First-principles data

At the r2SCAN+rVV10 level, triclinic BeF2 (No. 2) shows a cell volume (36 atoms) of 495.7 Å³.
At the r2SCAN+SOC level, Zr4Al (I4/m) shows a unit cell volume (Z = 2) of 216.7 Å³ and a volume per atom of 21.67 Å³.